Simulation summary

| Formula | Space group | System | Method | Remark | Result |
|---|---|---|---|---|---|
| Ti2WRh | - | (110) film, about 9 Å thick | PBEsol+DMFT | - | coefficient of the T-linear term in the electronic heat capacity 9.232 mJ/(mol K²) |
| zinc orthostannate (Zn2SnO4) | Cmmm | - | r2SCAN | - | vibrational contribution to the entropy at 50 K 10.5 J/(mol K); vibrational contribution to the entropy at 100 K 38.5 J/(mol K); vibrational contribution to the entropy at 200 K 96.6 J/(mol K); vibrational contribution to the entropy at 298 K 146.3 J/(mol K); vibrational contribution to the entropy at 600 K 252.0 J/(mol K); vibrational contribution to the entropy at 1000 K 337.4 J/(mol K) |
| copper niobium telluride (CuNbTe2) | P21/m | - | r2SCAN | - | energy above the convex hull 24 meV atom⁻¹; cohesive energy 4.12 eV/atom; density of states at the Fermi energy 0.34 per eV per atom; γ_bare 3.20 mJ/(mol K²); ρ 7.53 g/cm³; heat of formation with spin-orbit effects included -0.392 eV/atom |
| bismuth indium telluride (BiIn2Te4) | P4/nnc | - | r2SCAN+rVV10 | - | heat capacity at constant volume (50 K) 98.0 J/(mol K); heat capacity at constant volume (100 K) 144.9 J/(mol K); heat capacity at constant volume (200 K) 165.9 J/(mol K); heat capacity at constant volume (298 K) 170.8 J/(mol K); heat capacity at constant volume (600 K) 173.6 J/(mol K); heat capacity at constant volume (1000 K) 174.3 J/(mol K) |
| strontium zinc tin germanide (SrZn2SnGe) | I4mm | - | r2SCAN | - | energy above the convex hull 33 meV atom⁻¹; cohesive energy 2.75 eV/atom; density of states at the Fermi energy 0.21 per eV per atom; γ_bare 2.45 mJ/(mol K²); ρ 6.05 g/cm³; heat of formation with spin-orbit effects included -0.378 eV/atom |
| titanium tungsten oxide (TiWO5) | P21/c | - | PET-MAD, harmonic, at constant volume, on a structure that the potential relaxed and DFT didn't | - | lattice specific heat Cv at 298 K (harmonic phonons, ML potential) 128.8 J/(mol K) |
| Hf6RhSn2 | P-62m | - | PBEsol+DMFT | - | coefficient of the T-linear term in the electronic heat capacity 15.831 mJ/(mol K²) |
| non-crystalline Ga0.51Ge0.29W0.2Ox | - | - | r2SCAN+rVV10 | a learned potential made the glass; the cells have voids | phonon entropy at 300 K 2.44 k_B per atom; zero-point energy 74.8 meV atom⁻¹ |
| Sn2NbSe3Te3 | P3m1 | - | PBEsol+DMFT | - | coefficient of the T-linear term in the electronic heat capacity 14.166 mJ/(mol K²) |
| zirconium cobalt silicide (ZrCo6Si4) | P-6m2 | - | r2SCAN | - | energy above the convex hull 0.0 meV atom⁻¹; cohesive energy 5.32 eV/atom; density of states at the Fermi energy 0.44 per eV per atom; γ_bare 11.4 mJ/(mol K²); ρ 7.17 g/cm³ |
| Pt2Zn | Pnma | - | r2SCAN | - | energy above the convex hull 5 meV atom⁻¹; cohesive energy 4.73 eV/atom; density of states at the Fermi energy 0.48 per eV per atom; γ_bare 3.36 mJ/(mol K²); ρ 17.25 g/cm³; heat of formation with spin-orbit effects included -0.419 eV/atom |
| Heusler TbAu2In | - | - | r2SCAN | 4f levels left out | energy above the convex hull 0.0 meV atom⁻¹; density of states at the Fermi energy 0.38 per eV per atom; γ_bare 3.52 mJ/(mol K²); ρ 13.19 g/cm³; heat of formation with spin-orbit effects included -0.793 eV/atom |